First-principles data

r2SCAN meta-GGA predicts that Ta₄Tc [I4/m] has a unit cell volume of 171.8 Å³ and a number of atoms in the cell of 10.
r2SCAN+D4 predicts that AgCu₂In₄ [Fmm2] has a unit-cell volume (Z = 4) of 544.5 Å³.
revTPSS gives L12 HfRh₃ a cell volume (4 atoms) of 59.08 Å³.
PET-MAD-S 1.6 (machine-learned potential) predicts that InGa₄AlAs₆ [P3m1] has a cell volume V of 285.3 Å³ and a number of formula units Z of 1.
DFT (PBE) gives TaNb₃ [Fm-3m] a volume of the conventional unit cell (16 atoms) of 290.2 Å³.
r2SCAN meta-GGA predicts that Mo₃PdSe₈ [R-3] has a unit cell volume (hexagonal axes) of 726.8 Å³ and a number of formula units Z of 3.
r2SCAN-L predicts that ZnTaVO₆ [Cm] has a conventional cell volume (18 atoms) of 210.8 Å³ and a volume per atom of 11.71 Å³.
DFT-LDA gives LiRuNiGa [F-43m] a conventional cell volume (Z = 4) of 185.6 Å³ and a volume per atom of 11.60 Å³.
r2SCAN+rVV10 predicts that LaPb2Sn2 [C2/m] has a volume of the unit cell of 287.6 Å³ and a number of formula units Z of 2.
DFT (PBE) predicts that Ta3NbO10 [Pm] has a cell volume of 198.7 Å³, a number of formula units Z of 1 and a volume per atom of 14.19 Å³.
r2SCAN meta-GGA predicts that ScIn₃Se₆ [R3] has a volume of the unit cell (hexagonal axes, 30 atoms) of 764.7 Å³ and a volume per atom of 25.49 Å³.
HISS gives CaNiSi2 [R-3m] a volume of the conventional unit cell (hexagonal axes, Z = 3) of 208.3 Å³.
GFN1-xTB (tight binding) gives ZrTi7S8 [P-6m2] a conventional cell volume of 257.9 Å³ and a number of formula units Z of 1.
r2SCAN meta-GGA predicts that PdSn₂ [Fm-3m] has a unit cell volume of 272.2 Å³, a number of atoms in the cell of 12 and a volume per atom of 22.68 Å³.
r2SCAN meta-GGA predicts that Sc2NS [P63/mmc] has a cell volume V of 114.8 Å³ and a number of formula units Z of 2.
DFT (PBEsol) gives Nb3Pt4 [I4/mmm] a unit cell volume of 227.3 Å³, a number of formula units Z of 2 and a volume per atom of 16.24 Å³.
DFT (PBE) gives SrFeNS2 [P4/mmm] a unit cell volume (Z = 1) of 85.68 Å³ and a volume per atom of 17.14 Å³.
PET-OMat-S (machine-learned potential) gives CsCrP₂Se₇ [C2] a unit cell volume (22 atoms) of 703.5 Å³.
PET-OMat-S (machine-learned potential) gives Sr₂CoGe [R3m] a cell volume (hexagonal axes) of 377.0 Å³ and a number of atoms in the cell of 12.
r2SCAN meta-GGA predicts that Li₆TeO₆ (lithium orthotellurate) [R-3] has a conventional cell volume (hexagonal axes, Z = 3) of 375.2 Å³.
DFT (PBEsol) gives WMoCSi [P3m1] a unit cell volume (Z = 1) of 49.39 Å³ and a volume per atom of 12.35 Å³.
MACE-MPA-0 (machine-learned potential) gives GdRu₂Si₂ [I4/mmm] a conventional cell volume of 171.0 Å³, a number of atoms in the cell of 10 and a volume per atom of 17.10 Å³.
DFT (PBEsol) predicts that CaNi₂Si [R-3m] has a volume of the conventional unit cell (hexagonal axes) of 198.5 Å³ and a number of formula units Z of 3.
rVV10 gives AsTe2 [R-3m] a unit cell volume (hexagonal axes, 18 atoms) of 531.5 Å³.
r2SCAN+rVV10 predicts that K4TeSe [P4/mmm] has a cell volume V of 244.1 Å³, a number of atoms in the cell of 6 and a volume per atom of 40.69 Å³.
PBE+D3 predicts that Mn₃B₄ [Immm] has a volume of the conventional unit cell (Z = 2) of 108.5 Å³.
r2SCAN+D4 gives S₂O₃Cl₃ [P-1] a volume of the unit cell of 329.4 Å³ and a number of atoms in the cell of 16.
PBE+D3(BJ) predicts that Pb₃SnO₄ [Pm] has a conventional cell volume (8 atoms) of 150.7 Å³.
DFT (PBEsol) gives CaGa₃ [Pm-3m] a cell volume V (4 atoms) of 76.80 Å³.
PET-OMat-S (machine-learned potential) gives Cs₂FeF₅ [P4/mmm] a unit cell volume (Z = 1) of 183.9 Å³.
PET-OMAD-S (machine-learned potential) gives HgAl4As4S [R3m] a unit cell volume (hexagonal axes) of 697.5 Å³ and a number of atoms in the cell of 30.
r2SCAN+rVV10 gives Sc₅Pd₄Si₆ [Immm] a unit-cell volume of 494.1 Å³ and a number of formula units Z of 2.